DFT results

Cu2HgCd2S5 [R3m] | r2SCAN+D3(BJ)+SOC | conventional cell volume (hexagonal axes): 643.5 Å³ | number of atoms in the cell: 30 | volume per atom: 21.45 Å³
Hf2ScN3 [P-3m1] | r²SCAN | unit cell volume: 68.94 Å³ | number of atoms in the cell: 6 | volume per atom: 11.49 Å³
TaP [Fm-3m] | MS2 | conventional cell volume: 127.1 Å³ | number of atoms in the cell: 8
CuY2KBr8 [P-1] | r2SCAN+rVV10 | unit-cell volume (12 atoms): 394.1 Å³ | volume per atom: 32.84 Å³
Zr13Lu6N20 [R-3m] | r²SCAN | volume of the conventional unit cell (hexagonal axes, 117 atoms): 1455 Å³
In5Lu3O12 [Ia-3d] | r²SCAN | cell volume (160 atoms): 2141 Å³
Ta3Nb [P4/mmm] | r²SCAN | cell volume: 72.22 Å³ | number of formula units Z: 1 | volume per atom: 18.06 Å³
ZrRa2O4 [I4/mmm] | HSE06 | cell volume V: 247.9 Å³ | number of atoms in the cell: 14 | volume per atom: 17.71 Å³